DFT results

crystal  symmetry  system  functional  result
ordered In0.5Al0.5P  #115  Cr substitutional on In  r2SCAN, against HSE06's band edges  defect donor level below the conduction band edge 1.76 eV; EA − EV 1.27 eV; deepest defect level measured from the nearest band edge 1.00 eV; defect PL peak position 1.12 eV; classical barrier for nonradiative carrier capture 2.17 eV
lutetium digermanate  #12  Cu in an interstitial position  r2SCAN, against HSE06's band edges  defect donor level below the conduction band edge 1.46 eV; deepest defect level measured from the nearest band edge 2.12 eV; EA − EV 4.29 eV
forsterite (Mg2SiO4)  Pnma  interstitial Mg  r2SCAN, against HSE06's band edges  defect donor level below the conduction band edge 0.30 eV; deepest defect level measured from the nearest band edge 0.96 eV
Ca2Ta2O7  Fd-3m  interstitial As  r2SCAN, against HSE06's band edges  defect donor level below the conduction band edge 1.27 eV; EA − EV 2.48 eV; deepest defect level measured from the nearest band edge 1.64 eV